Simulation summary

Q: What does rev-vdW-DF2 give for TiAl₈ (I4/mmm)?
A: The unit cell volume (Z = 2) is 295.3 Å³.

Task: estimate the r²SCAN result for CuAlSn₂ (C2/m).
Answer: unit cell volume 3715 Å³, number of atoms in the cell 152 and volume per atom 24.44 Å³

Q: What does PET-MAD-S 1.6 (machine-learned potential) give for bcc Ni?
A: The unit cell volume (2 atoms) is 20.84 Å³ and the volume per atom is 10.42 Å³.

Q: What does r²SCAN give for Sr₂AgSn₆ (Amm2)?
A: The unit cell volume is 530.1 Å³ and the number of formula units Z is 2.

Task: estimate the r2SCAN+rVV10 result for Fe₂TaTe₃ (P2₁/m).
Answer: unit cell volume (Z = 2) 286.3 Å³

Task: estimate the r²SCAN result for Ag₃CuS₂ (I4₁/a).
Answer: unit cell volume 922.1 Å³, number of formula units Z 8 and volume per atom 19.21 Å³

Q: What does r²SCAN give for Ca5V3O13 (P-6)?
A: The unit cell volume is 589.7 Å³ and the number of atoms in the cell is 42.

Task: estimate the GGA-PBE result for BiIn (P4/mmm).
Answer: unit cell volume (Z = 1) 60.62 Å³ and volume per atom 30.31 Å³

Task: estimate the HSE result for VNbCSn (P6̄m2).
Answer: unit cell volume (Z = 2) 115.1 Å³

Q: What does r2SCAN+SOC give for Ti₂Se (P6₃/mmc)?
A: The unit cell volume (6 atoms) is 105.3 Å³.

Task: estimate the LDA result for HfMoS₄ (P6̄m2).
Answer: unit cell volume (Z = 1) 110.4 Å³ and volume per atom 18.40 Å³

Q: What does r²SCAN give for Ni7Pt (Fm-3m)?
A: The unit cell volume (Z = 4) is 361.0 Å³.

Q: What does GGA-PBEsol give for Zn2P2S6 (C2/m)?
A: The unit cell volume (Z = 2) is 401.0 Å³.

Q: What does r²SCAN give for Mg₂GaAlO₅ (Cc)?
A: The unit cell volume (Z = 4) is 361.8 Å³ and the volume per atom is 10.05 Å³.

Task: estimate the GGA-PBE result for BiAlO3 (R32).
Answer: unit cell volume (hexagonal axes) 375.9 Å³ and number of formula units Z 6

Task: estimate the r2SCAN+D3(BJ) result for Mo₃S₂Se₃Te (Cm).
Answer: unit cell volume 367.5 Å³ and number of atoms in the cell 18